Calculated properties

At the r2SCAN level, tetragonal Sr₅Cu₂O₈ (I4/mmm, #139) shows a unit-cell volume of 424.2 Å³, a number of atoms in the cell of 30 and a volume per atom of 14.14 Å³.
According to PET-OMat-S (machine-learned potential), cubic Gd₃In₅O₁₂ (Ia3̄d, #230) has a unit cell volume of 2312 Å³ and a number of atoms in the cell of 160.
According to r2SCAN, hcp Zn (P6₃/mmc, #194) has a volume of the unit cell (2 atoms) of 28.68 Å³ and a volume per atom of 14.34 Å³.
At the r2SCAN level, tetragonal CdZnS₂ (P4̄m2, #115) shows a unit-cell volume (4 atoms) of 89.34 Å³.
At the PET-OMAD-S (machine-learned potential) level, rhombohedral In₂Al₅As₄P₃ (R3m, #160) shows a cell volume (hexagonal axes, 42 atoms) of 974.5 Å³.
At the PBEsol level, tetragonal MgScBi (P4/nmm, #129) shows a volume of the conventional unit cell (Z = 2) of 149.1 Å³.
According to GFN1-xTB (tight binding), tetragonal Pb₆CdSe₇ (I4/mmm, #139) has a conventional cell volume (Z = 2) of 730.3 Å³.
At the rVV10 level, triclinic Al₂TeSeAt₂ (P1̄, #2) shows a volume of the unit cell of 429.9 Å³ and a number of formula units Z of 2.
At the PBEsol level, orthorhombic MgSe (Cmc2₁, #36) shows a volume of the conventional unit cell (Z = 4) of 209.2 Å³.
At the HSE06 level, cubic Cu₃VTe₄ (P4̄3m, #215) shows a volume of the conventional unit cell (Z = 1) of 213.6 Å³.
At the r2SCAN+rVV10 level, Hf3MoAs6 (Pmc21) shows a unit cell volume of 367.8 Å³, a number of atoms in the cell of 20 and a volume per atom of 18.39 Å³.
According to r2SCAN, Pd5Sb (C2/m) has a conventional cell volume (24 atoms) of 381.6 Å³.
According to MACE-MPA-0 (machine-learned potential), ilmenite-type ZnSnO3 (R-3) has a unit cell volume (hexagonal axes, Z = 6) of 356.7 Å³.
According to r2SCAN+rVV10, orthorhombic ZnNiSb₂S₅ (Pbcm, #57) has a unit cell volume of 726.5 Å³, a number of atoms in the cell of 36 and a volume per atom of 20.18 Å³.
At the r2SCAN level, Ta5Bi (Cmmm) shows a conventional cell volume (Z = 2) of 226.9 Å³ and a volume per atom of 18.91 Å³.
According to PET-OMat-S+D3(BJ) (machine-learned potential), triclinic C₆H₁₀Cl₄N₄Ni (P1̄, #2) has a unit cell volume (25 atoms) of 301.6 Å³.
According to PET-OMat-S (machine-learned potential), orthorhombic Fe₃InSnPb (Amm2, #38) has a unit-cell volume (Z = 2) of 226.3 Å³.
At the PBEsol level, hexagonal HfTi₂Te₃ (P6̄2c, #190) shows a conventional cell volume of 255.6 Å³ and a number of formula units Z of 2.
At the r2SCAN level, RhMn3Ag2 (Pm) shows a volume of the conventional unit cell (Z = 1) of 93.61 Å³.
According to PET-OMat-S (machine-learned potential), tetragonal LaRh₂B₂C (I4/mmm, #139) has a volume of the unit cell (12 atoms) of 156.6 Å³.
At the r2SCAN+U level, monoclinic CaCr(PO₄)₂ (C2/m, #12) shows a unit cell volume (24 atoms) of 280.6 Å³.
According to r2SCAN, monoclinic Ag₂PtO₃ (C2/m, #12) has a conventional cell volume of 333.4 Å³ and a number of atoms in the cell of 24.
According to HSE06, orthorhombic GeO₂ (Pna2₁, #33) has a cell volume (Z = 4) of 194.1 Å³ and a volume per atom of 16.17 Å³.
According to r2SCAN, orthorhombic ScHfLuTi₅ (Amm2, #38) has a volume of the unit cell (16 atoms) of 319.2 Å³.